{"formula": "TaPtS5", "sg": "Cmcm", "xc": "r2SCAN+rVV10", "elastic constant C11 [GPa]": 176, "elastic constant C12 [GPa]": 13.7, "elastic constant C13 [GPa]": 43.4, "elastic constant C22 [GPa]": 38.1, "elastic constant C23 [GPa]": 16.9, "elastic constant C33 [GPa]": 214}
{"formula": "tetragonal NdPt3B", "sg": "#99", "xc": "hybrid DFT (HSE06)", "undoped Seebeck coefficient at 300 K in the density-of-states scattering model [μV K⁻¹]": 3, "undoped Seebeck coefficient at 600 K in the density-of-states scattering model [μV K⁻¹]": 4, "undoped Seebeck coefficient at 900 K in the density-of-states scattering model [μV K⁻¹]": 7}
{"formula": "trigonal Nb4VMo", "sg": "#164", "xc": "DFT (r2SCAN)", "ρ_calc [g/cm³]": 8.49}
{"formula": "monoclinic Cs3HSe2O8", "sg": "#15", "xc": "DFT (r2SCAN)", "conduction-band effective mass [mₑ]": 0.58}
{"formula": "BaV4O9", "sg": "P2/c", "xc": "r2SCAN+U", "nearest-neighbour bond length d(V–O) [Å]": 1.62, "nearest-neighbour bond length d(Ba–O) [Å]": 2.74}
{"formula": "Bi4Ir6O19", "sg": "I23", "xc": "DFT (r2SCAN)", "remark": "without LO-TO splitting", "top zone-centre optical mode [cm^-1]": 750}
{"formula": "orthorhombic VIr", "xc": "DFT (r2SCAN)", "average interband ε₂ between 800 and 2500 nm": 28}
{"formula": "rhombohedral Ba7Rh(BO3)6", "sg": "#148", "xc": "hybrid DFT (HSE06)", "magnitude of the largest Rh magnetic moment within atomic spheres [μ_B]": 0.58}
{"formula": "YScO3(110) on top of Sb2TeSe2(0001)", "xc": "r2SCAN+rVV10 with HSE06 band edges", "valence band lineup (YScO3 measured from Sb2TeSe2) [eV]": -1.22, "conduction band lineup (YScO3 measured from Sb2TeSe2) [eV]": 4.58}
{"formula": "orthorhombic MnBe3", "sg": "#59", "xc": "DFT (r2SCAN)", "modulus of rigidity [GPa]": 134, "Young's modulus E [GPa]": 286}
{"formula": "rhombohedral Sc4RhPdCu2", "sg": "#166", "xc": "DFT (r2SCAN)", "hyperbolic spectral bandwidth Δ(ħω) [eV]": 0.00, "average interband ε₂ between 800 and 2500 nm": 20}
{"formula": "tetragonal Fe2PaWO8", "sg": "#119", "xc": "hybrid DFT (HSE06)", "magnitude of the largest Fe magnetic moment within atomic spheres [μ_B]": 3.79, "magnitude of the largest O magnetic moment within atomic spheres [μ_B]": 0.14}
{"formula": "tetragonal FeCuGe", "sg": "#129", "xc": "DFT (r2SCAN)", "unscreened intraband plasma energy [eV]": 5.98, "smallest principal Drude plasma energy ħω_p [eV]": 5.46, "energy of the lowest-lying plasmon [eV]": 17.46, "fraction of incident sunlight absorbed by an opaque specimen [%]": 39, "luminous transmittance T_lum for a 10 nm thin film [%]": 25, "hyperbolic spectral bandwidth Δ(ħω) [eV]": 0.00}
{"formula": "C10H10O4Te2", "sg": "P-1", "xc": "DFT (LDA)", "remark": "doubtful: it includes the strain energy of another functional's geometry", "heat of formation [eV atom⁻¹]": -0.34}
{"formula": "orthorhombic perovskite BaTiO3(010)/CuInSe2(110) interface", "xc": "r2SCAN+rVV10", "W_sep [J m⁻²]": 1.05, "shortest film–substrate distance [Å]": 2.25, "interfacial dipole shift [eV]": -1.31}
{"formula": "RbRhPuS3", "sg": "P21/m", "xc": "r2SCAN+rVV10", "Vzz(Rb) [×10²¹ V/m²]": -3.28, "EFG asymmetry parameter η at the Rb site": 0.21, "Rb quadrupolar coupling constant CQ (absolute value) [MHz]": 10.6, "highest-frequency Rb NQR line [MHz]": 5.34, "Vzz(Rh) [×10²¹ V/m²]": 7.44, "EFG asymmetry parameter η at the Rh site": 0.60}
{"formula": "hexagonal ScZrSnC", "sg": "#186", "xc": "DFT (r2SCAN)", "resistivity at 300 K with current parallel to a [micro-ohm cm]": 12, "resistivity parallel to c at 300 K [micro-ohm cm]": 200}
{"formula": "monoclinic KCu2H3P2O8F2", "sg": "#12", "xc": "DFT (r2SCAN)", "modulus of rigidity [GPa]": 25.5, "Young's modulus E [GPa]": 65.0, "Poisson ratio (ν)": 0.27, "ρ_calc [g/cm³]": 3.32, "bulk modulus [GPa]": 44.6, "elastic anisotropy (universal index)": 0.65}
{"formula": "monoclinic CrSe3", "sg": "#11", "xc": "r2SCAN+rVV10", "volume dependence of the magnetic moment, ∂ln m/∂ln V": 0.39, "bulk modulus [GPa]": 22.6}
{"formula": "orthorhombic CsNiNp2S4", "sg": "#63", "xc": "DFT (r2SCAN)", "heat of formation [eV atom⁻¹]": -1.72}
{"formula": "monoclinic germanium dioxide (GeO2)", "sg": "#12", "case": "(001) slab, 10.5 Å thick layer", "xc": "DFT (LDA)", "surface electron affinity (EA) [eV]": 5.87}
{"formula": "orthorhombic CdZnO2", "sg": "#33", "case": "small electron polaron", "xc": "DFT (r2SCAN)", "remark": "no self-trapped carrier was found", "polaron stabilization energy [eV]": 0.00}
{"formula": "monoclinic cesium hexafluoroscandate (Cs3ScF6)", "sg": "#14", "xc": "DFT (r2SCAN)", "hole effective mass at 9° from the c* axis [mₑ]": 17, "hole effective mass mh* at 9° from [100] [mₑ]": 24, "hole effective mass along b [mₑ]": 24}
{"formula": "rhombohedral manganese dioxide (MnO2)", "sg": "#166", "xc": "hybrid DFT (HSE06)", "calculated band gap [eV]": 3.29, "experiment": "MnO2 (β, P42/mnm): band gap = 0.26 eV"}
{"formula": "monoclinic Au3In2Sn", "sg": "#11", "xc": "DFT (r2SCAN)", "average Bader volume per Au atom [Å³]": 25.3, "average Bader volume per In atom [Å³]": 19.5, "average Bader volume per Sn atom [Å³]": 21.3}
{"formula": "orthorhombic ThTc4Ge2", "sg": "#65", "xc": "DFT (r2SCAN)", "Vzz(Th) [×10²¹ V/m²]": -17.2, "EFG asymmetry parameter η at the Th site": 0.21, "Th quadrupolar coupling constant CQ (absolute value) [MHz]": 1293, "highest-frequency Th NQR line [MHz]": 385, "Vzz(Ge) [×10²¹ V/m²]": 6.55, "EFG asymmetry parameter η at the Ge site": 0.08}
{"formula": "monoclinic Sr3Pd4Si2", "sg": "#12", "xc": "DFT (r2SCAN)", "Re εr at 633 nm wavelength": -5.2, "imaginary relative permittivity (2nk) at 633 nm": 9.2}
{"formula": "hexagonal lithium cadmium borate", "xc": "r2SCAN with spin–orbit coupling", "valence-band spin splitting Δv [meV]": 0.00, "conduction-band spin splitting [meV]": 0.00}
{"formula": "orthorhombic YMgGa4", "sg": "#71", "xc": "DFT (r2SCAN)", "interband contribution to ε2 at 0.5 eV": 46, "interband contribution to ε2 at 0.75 eV": 36, "interband contribution to ε2 at 1 eV": 36, "interband contribution to ε2 at 1.25 eV": 41, "interband contribution to ε2 at 1.5 eV": 40, "interband contribution to ε2 at 2 eV": 33}
{"formula": "hexagonal WMoMn2P4", "sg": "#187", "xc": "DFT (r2SCAN)", "P 3p orbital occupancy per atom": 3.6, "barycentre of the filled part of the P 3p band referenced to the Fermi energy [eV]": -4.69}
{"formula": "rhombohedral Ti4Mo", "sg": "#166", "xc": "MACE-MPA-0 (machine-learned potential)", "V/N [Å³ per atom]": 16.6}
{"formula": "SmBS3", "sg": "Pna21", "case": "at 300 K", "xc": "DFT (r2SCAN)", "phonon thermal conductivity in the a direction inside one 100 nm grain [W/(m·K)]": 1.1, "intragranular κ_lat along the b axis (grain size 100 nm) [W/(m·K)]": 1.1, "lattice thermal conductivity along the c axis within a single 100 nm grain [W/(m·K)]": 1.4}